Calculated properties

crystal & space group & method & result \\
\hline
Fr2TeCl4 & I4/mmm & r2SCAN+rVV10 & electron density of states mass 4.4 m_e; effective density of conduction states at 300 K 2.4e+20 per cm³; distance to the next conduction band 0.44 eV; hole mass 10 m_e; hole density of states mass 10 m_e; effective density of valence states at 300 K 8e+20 per cm³ \\
Rb2NpSnSe4 & P2/m & r2SCAN+rVV10 & electron density of states mass 9.4 m_e; effective density of conduction states at 300 K 7.2e+20 per cm³; distance to the next conduction band of its spin 0.00 eV; hole mass 0.82 m_e; hole density of states mass 1.1 m_e; effective density of valence states at 300 K 2.8e+19 per cm³ \\
C9H5AsS2 & P21/c & r2SCAN+rVV10 & electron density of states mass 5.1 m_e; effective density of conduction states at 300 K 2.9e+20 per cm³; distance to the next conduction band 0.00 eV; hole mass 3.4 m_e; hole density of states mass 4.6 m_e; effective density of valence states at 300 K 2.5e+20 per cm³ \\
BaCaZnF$_6$ & #74 & r²SCAN & electron density of states mass 0.54 m_e; effective density of conduction states at 300 K 1e+19 per cm³; distance to the next conduction band 1.28 eV; hole mass 2.2 m_e; hole density of states mass 5.3 m_e; effective density of valence states at 300 K 3.1e+20 per cm³ \\
Gd(IO$_3$)$_3$ & #14 & r²SCAN & electron density of states mass 2.9 m_e; effective density of conduction states at 300 K 1.2e+20 per cm³; distance to the next conduction band of its spin 0.00 eV; distance to the conduction bottom of the other spin 0.02 eV; hole mass 5.1 m_e; hole density of states mass 3.2 m_e \\
Na2PuF8 & I4/mmm & r²SCAN & electron density of states mass 15 m_e; effective density of conduction states at 300 K 1.4e+21 per cm³; distance to the next conduction band of its spin 0.28 eV; distance to the conduction bottom of the other spin 1.47 eV; hole mass 25 m_e; hole density of states mass 17 m_e \\
Na$_2$CuSiS$_4$ & #82 & r²SCAN & electron density of states mass 2.0 m_e; effective density of conduction states at 300 K 7e+19 per cm³; distance to the next conduction band of its spin 3.49 eV; distance to the conduction bottom of the other spin 3.24 eV; hole mass 3.2 m_e; hole density of states mass 3.5 m_e \\
C$_2$H$_{10}$Cl$_2$N$_2$ & #14 & r2SCAN+rVV10 & electron density of states mass 1.2 m_e; effective density of conduction states at 300 K 3.4e+19 per cm³; distance to the next conduction band 0.52 eV; hole mass 1.7 m_e; hole density of states mass 1.8 m_e; effective density of valence states at 300 K 6.1e+19 per cm³ \\
C$_{18}$H$_{14}$ClP & #2 & r2SCAN+rVV10 & electron density of states mass 6.1 m_e; effective density of conduction states at 300 K 3.7e+20 per cm³; distance to the next conduction band 0.01 eV; hole mass 17 m_e; hole density of states mass 8.9 m_e; effective density of valence states at 300 K 6.7e+20 per cm³ \\
KSb$_2$O$_4$(PO$_4$) & #15 & r²SCAN & electron density of states mass 0.51 m_e; effective density of conduction states at 300 K 9.2e+18 per cm³; distance to the next conduction band 0.50 eV; hole mass 8.5 m_e; hole density of states mass 12 m_e; effective density of valence states at 300 K 1e+21 per cm³ \\
La$_4$N$_2$Se$_3$ & #15 & r2SCAN+rVV10 & electron density of states mass 2.1 m_e; effective density of conduction states at 300 K 7.5e+19 per cm³; distance to the next conduction band 0.38 eV; hole mass 1.7 m_e; hole density of states mass 4.7 m_e; effective density of valence states at 300 K 2.6e+20 per cm³ \\
C$_{19}$H$_{13}$BF$_2$N$_2$O$_2$ & #9 & r2SCAN+rVV10 & electron density of states mass 8.1 m_e; effective density of conduction states at 300 K 5.8e+20 per cm³; distance to the next conduction band 0.00 eV; hole mass 10 m_e; hole density of states mass 9.6 m_e; effective density of valence states at 300 K 7.4e+20 per cm³ \\